Computed values

According to r2SCAN+rVV10, Sn2As2Te5 (P-3m1) has a unit cell volume (Z = 1) of 267.7 Å³.
According to r2SCAN, NbV2P (P42/n) has a unit cell volume (Z = 8) of 448.3 Å³.
At the r2SCAN level, BeCdSe2 (Pmn2_1) shows a unit cell volume (Z = 2) of 178.2 Å³.
According to PBEsol, AlB3N4 (P-43m) has a unit cell volume (Z = 1) of 55.70 Å³.